Computed values

Q: What does N12 give for the sodium lithium telluride NaLiTe (P-62m)?
A: The computed minimum direct band gap is 1.984 eV.

Task: estimate the M06-SX result for the magnesium cadmium zinc oxide Mg2CdZnO4 (P-4m2) (under uniaxial strain of -1% in the [001] direction).
Answer: computed minimum direct band gap 3.198 eV